At the r²SCAN level, BaPt2Sn (Pnma) shows an energy above hull of 26 meV/atom, a cohesive energy of 5.01 eV/atom, a states at Fermi level of 0.51 per eV per atom, an unenhanced Sommerfeld coefficient of 4.84 mJ/(mol K²), a density of 10.71 g/cm³ and a formation energy with spin-orbit coupling of -0.795 eV/atom.

At the r²SCAN level, Y$_6$Sc$_2$Ag (No. 136) shows an energy above hull of 102 meV/atom, a cohesive energy of 3.93 eV/atom, a states at Fermi level of 1.12 per eV per atom, an unenhanced Sommerfeld coefficient of 23.85 mJ/(mol K²) and a density of 4.56 g/cm³.

At the a learned potential, harmonic, at constant volume, without any electrons' part, on a structure that the potential relaxed and DFT didn't level, CuNb2O6 (P21/c) (element: Cu) shows a harmonic heat capacity at 298 K by a learned potential of 169.2 J/(mol K).

According to PBEsol+DMFT, SrLa2Pd9 (R-3m) (at 12 GPa) has an electronic heat capacity coefficient γ of 10.90 mJ/(mol K²).

According to r²SCAN, SrPdSn$_2$ (No. 63) has an energy above hull of 0.0 meV/atom, a cohesive energy of 3.82 eV/atom, a states at Fermi level of 0.39 per eV per atom, an unenhanced Sommerfeld coefficient of 3.68 mJ/(mol K²), a density of 6.81 g/cm³ and a formation energy with spin-orbit coupling of -0.715 eV/atom.

According to r²SCAN, Fe$_{15}$Ir (No. 221) has an isochoric heat capacity (50 K) of 54 J/(mol K), an isochoric heat capacity (100 K) of 197 J/(mol K), an isochoric heat capacity (200 K) of 326 J/(mol K), an isochoric heat capacity (298 K) of 363 J/(mol K), an isochoric heat capacity (600 K) of 390 J/(mol K) and an isochoric heat capacity (1000 K) of 395 J/(mol K).

According to r2SCAN+rVV10, vacancy-ordered double perovskite rubidium hexabromopalladate (Rb2PdBr6) has a vibrational entropy (50 K) of 92.7 J/(mol K), a vibrational entropy (100 K) of 200.7 J/(mol K), a vibrational entropy (200 K) of 338.4 J/(mol K), a vibrational entropy (298 K) of 423.9 J/(mol K), a vibrational entropy (600 K) of 578.7 J/(mol K) and a vibrational entropy (1000 K) of 692.1 J/(mol K).

At the PBEsol+DMFT level, NbCo$_3$ (No. 139) (at 1.5 GPa) shows an electronic heat capacity coefficient γ of 26.520 mJ/(mol K²).

At the r2SCAN+U level, MgMnSbO$_6$ (No. 163) shows an isochoric heat capacity (50 K) of 18.0 J/(mol K), an isochoric heat capacity (100 K) of 56.7 J/(mol K), an isochoric heat capacity (200 K) of 126.9 J/(mol K), an isochoric heat capacity (298 K) of 166.5 J/(mol K), an isochoric heat capacity (600 K) of 207.0 J/(mol K) and an isochoric heat capacity (1000 K) of 217.8 J/(mol K).

According to PBEsol+DMFT, NbNiCo4 (F-43m) has an electronic heat capacity coefficient γ of 77.76 mJ/(mol K²).

At the PBEsol+DMFT level, MnGa$_2$SbO$_8$ (No. 65) (at 10 GPa) shows an electronic heat capacity coefficient γ of 16.90 mJ/(mol K²).

At the r²SCAN level, rhombohedral O6PdPtSr2 (No. 148) shows a vibrational entropy (50 K) of 23 J/(mol K), a vibrational entropy (100 K) of 77 J/(mol K), a vibrational entropy (200 K) of 173 J/(mol K), a vibrational entropy (298 K) of 249 J/(mol K), a vibrational entropy (600 K) of 404 J/(mol K) and a vibrational entropy (1000 K) of 527 J/(mol K).

According to r²SCAN, Na$_2$UZr$_2$S$_6$ (No. 12) has an energy above hull of 34 meV/atom, a cohesive energy of 5.11 eV/atom, a states at Fermi level of 0.36 per eV per atom, an unenhanced Sommerfeld coefficient of 9.2 mJ/(mol K²), a density of 4.33 g/cm³ and a formation energy with spin-orbit coupling of -1.768 eV/atom.

At the r²SCAN level, Cu$_2$CdSnSe$_3$S (No. 8) shows an isochoric heat capacity (50 K) of 77.6 J/(mol K), an isochoric heat capacity (100 K) of 138.4 J/(mol K), an isochoric heat capacity (200 K) of 179.2 J/(mol K), an isochoric heat capacity (298 K) of 189.6 J/(mol K), an isochoric heat capacity (600 K) of 196.8 J/(mol K) and an isochoric heat capacity (1000 K) of 198.4 J/(mol K).

According to PBEsol+DMFT at 600 K with a fixed double counting, Co$_5$Ga$_8$ (No. 221) (double counting: fixed, bands: pbesol, kelvin: 600) has a magnetic ions' share of the states at the poorer edge of the gap by DMFT, taken as 0 if there is no gap or a wide band sets it of 0.00 % and an electronic heat capacity coefficient by DMFT of 29 mJ/(mol K²).

According to r2SCAN+rVV10, harmonic, AgSbTe (Pnma) has a ratio of the lowest phonon gap's upper edge to its lower (1 if there is no gap) by r2SCAN of 1, a zero-point energy by r2SCAN of 18.6 meV per atom and a vibrational entropy at 298 K by r2SCAN of 145.8 J/(mol K).

According to PBEsol+DMFT, LaYCo$_2$Bi$_4$ (No. 99) (1 + 1 superlattice) has an electronic heat capacity coefficient γ of 53.008 mJ/(mol K²).

According to r2SCAN+rVV10, Te2SeO7 (Pmn21) has an isochoric heat capacity (50 K) of 40 J/(mol K), an isochoric heat capacity (100 K) of 89 J/(mol K), an isochoric heat capacity (200 K) of 152 J/(mol K), an isochoric heat capacity (298 K) of 187 J/(mol K), an isochoric heat capacity (600 K) of 228 J/(mol K) and an isochoric heat capacity (1000 K) of 241 J/(mol K).

According to PET-OMAD-S (machine-learned potential), orthorhombic VIr has a lowest optical phonon at the zone centre (negative if imaginary) of 107.4 cm⁻¹, a mean linear thermal expansion coefficient at 300 K of 7.378 10⁻⁶/K, a mean Grüneisen parameter at 300 K of 2.154, a heat capacity at constant pressure at 300 K of 46.98 J/(mol K) and an entropy at 298.15 K of 60.70 J/(mol K).

According to r²SCAN, Zr$_2$MnSi$_2$ (No. 12) has an energy above hull of 45 meV/atom, a cohesive energy of 5.60 eV/atom, a states at Fermi level of 0.39 per eV per atom, an unenhanced Sommerfeld coefficient of 4.60 mJ/(mol K²) and a density of 5.80 g/cm³.

At the r²SCAN level, Sr$_2$Ga$_3$Al$_5$ (No. 115) shows an energy above hull of 34 meV/atom, a cohesive energy of 3.37 eV/atom, a states at Fermi level of 0.24 per eV per atom, an unenhanced Sommerfeld coefficient of 5.6 mJ/(mol K²) and a density of 4.01 g/cm³.

At the r²SCAN level, Sr$_2$MgPt$_7$P$_3$ (No. 119) shows an energy above hull of 0.0 meV/atom, a cohesive energy of 5.23 eV/atom, a states at Fermi level of 0.39 per eV per atom, an unenhanced Sommerfeld coefficient of 12.0 mJ/(mol K²), a density of 12.11 g/cm³ and a formation energy with spin-orbit coupling of -0.949 eV/atom.

At the r²SCAN level, Y$_6$Ir$_2$In (No. 71) shows an energy above hull of 19 meV/atom, a cohesive energy of 5.27 eV/atom, a states at Fermi level of 0.70 per eV per atom, an unenhanced Sommerfeld coefficient of 14.85 mJ/(mol K²), a density of 7.23 g/cm³ and a formation energy with spin-orbit coupling of -0.670 eV/atom.

According to r²SCAN, Ti$_4$InC$_2$S (No. 187) has an energy above hull of 0.0 meV/atom, a cohesive energy of 6.03 eV/atom, a states at Fermi level of 0.26 per eV per atom, an unenhanced Sommerfeld coefficient of 4.88 mJ/(mol K²) and a density of 5.47 g/cm³.

At the r²SCAN level, Nb$_4$RhC$_2$ (No. 63) shows an energy above hull of 43 meV/atom, a cohesive energy of 7.19 eV/atom, a states at Fermi level of 0.50 per eV per atom, an unenhanced Sommerfeld coefficient of 8.19 mJ/(mol K²) and a density of 8.47 g/cm³.

At the r²SCAN level, SrNi2Sn (P63/mmc) shows an energy above hull of 77 meV/atom, a cohesive energy of 3.91 eV/atom, a states at Fermi level of 0.58 per eV per atom, an unenhanced Sommerfeld coefficient of 5.48 mJ/(mol K²), a density of 6.23 g/cm³ and a formation energy with spin-orbit coupling of -0.321 eV/atom.

According to r²SCAN, Sc$_3$RuCu$_2$ (No. 65) has an energy above hull of 12 meV/atom, a cohesive energy of 4.77 eV/atom, a states at Fermi level of 0.65 per eV per atom, an unenhanced Sommerfeld coefficient of 9.24 mJ/(mol K²) and a density of 6.00 g/cm³.

According to PBEsol+DMFT, AlMo8 (I4/mmm) has an electronic heat capacity coefficient γ of 11.961 mJ/(mol K²).

At the r²SCAN level, Hf$_3$Cu$_2$Zn$_3$ (No. 189) shows an energy above hull of 89 meV/atom, a cohesive energy of 4.08 eV/atom, a states at Fermi level of 0.78 per eV per atom, an unenhanced Sommerfeld coefficient of 14.64 mJ/(mol K²), a density of 10.69 g/cm³ and a formation energy with spin-orbit coupling of -0.165 eV/atom.

At the r2SCAN+rVV10 level, tantalum trisulfide (TaS3) (No. 12) shows a vibrational entropy (50 K) of 8.0 J/(mol K), a vibrational entropy (100 K) of 26.8 J/(mol K), a vibrational entropy (200 K) of 67.6 J/(mol K), a vibrational entropy (298 K) of 100.0 J/(mol K), a vibrational entropy (600 K) of 164.8 J/(mol K) and a vibrational entropy (1000 K) of 214.4 J/(mol K).

At the r²SCAN level, Mg$_4$Ag$_2$Ga$_3$ (No. 12) shows an energy above hull of 78 meV/atom, a cohesive energy of 2.45 eV/atom, a states at Fermi level of 0.29 per eV per atom, an unenhanced Sommerfeld coefficient of 6.21 mJ/(mol K²) and a density of 5.28 g/cm³.

According to r2SCAN+rVV10, CrNb2Te6 (C2/m) has an energy above hull of 37 meV/atom, a cohesive energy of 4.05 eV/atom, a states at Fermi level of 0.44 per eV per atom, an unenhanced Sommerfeld coefficient of 9.36 mJ/(mol K²), a density of 6.87 g/cm³ and a formation energy with spin-orbit coupling of -0.461 eV/atom.